Calculated properties

[DFT (PBEsol)] Cs3Sc8Th3Se16 (space group R-3m): unit cell volume (hexagonal axes, Z = 3) = 2369 Å³, volume per atom = 26.32 Å³
[AM05] orthorhombic CuSi2P3 (space group #44): unit cell volume (12 atoms) = 215.3 Å³
[DFT (r2SCAN)] tetragonal YRh2PdPt4Al4 (space group #139): unit cell volume = 358.8 Å³, number of formula units Z = 2
[DFT (r2SCAN)] MnP-type IrSi (space group #62): unit cell volume = 113.1 Å³, number of formula units Z = 4, volume per atom = 14.13 Å³
[DFT (PBEsol)] orthorhombic Ga3N2P (space group #44): unit cell volume = 166.2 Å³, number of atoms in the cell = 12
[AM05] WMoTiC3 (space group P-6): unit cell volume = 61.50 Å³, number of formula units Z = 1
[DFT (PBEsol)] tetragonal PdBr4 (space group #109): unit cell volume = 513.0 Å³, number of atoms in the cell = 20
[DFT (PBEsol)] rhombohedral Ni5CuSb2 (space group #166): unit cell volume (hexagonal axes) = 303.8 Å³, number of atoms in the cell = 24
[PBE+D3(BJ)] CsGaS2-mC16 (space group C2/c): unit cell volume = 502.2 Å³, number of atoms in the cell = 16
[PET-OMAD-S (machine-learned potential)] half-Heusler YNiBi (space group #216): unit cell volume = 261.1 Å³, number of formula units Z = 4
[DFT (r2SCAN)] hexagonal CaRu6P4 (space group #187): unit cell volume = 153.1 Å³, number of atoms in the cell = 11
[DFT (PBEsol)] V2GaB2 (space group Cmmm): unit cell volume (10 atoms) = 99.50 Å³